{"formula": "sodium cadmium bromide Na2Cd3Br8", "sg": "C2/m", "xc": "r2SCAN+rVV10", "rms displacement u_rms of Na along [100] at T = 298 K [angstrom]": 0.185, "RMS atomic displacement (Na, b axis, 298 K) [angstrom]": 0.169, "298 K rms displacement ⟨u_c²⟩^(1/2) of sodium atoms [angstrom]": 0.206, "rms displacement u_rms of Cd along [100] at T = 298 K [angstrom]": 0.180, "RMS atomic displacement (Cd, b axis, 298 K) [angstrom]": 0.154, "298 K rms displacement ⟨u_c²⟩^(1/2) of cadmium atoms [angstrom]": 0.150}
{"formula": "Li2ZnW2O8", "sg": "P-1", "xc": "r²SCAN", "rms displacement u_rms of W along [100] at T = 298 K [angstrom]": 0.065, "RMS atomic displacement (W, b axis, 298 K) [angstrom]": 0.064, "298 K rms displacement ⟨u_c²⟩^(1/2) of tungsten atoms [angstrom]": 0.065, "rms displacement u_rms of O along [100] at T = 298 K [angstrom]": 0.083, "RMS atomic displacement (O, b axis, 298 K) [angstrom]": 0.084, "298 K rms displacement ⟨u_c²⟩^(1/2) of oxygen atoms [angstrom]": 0.085}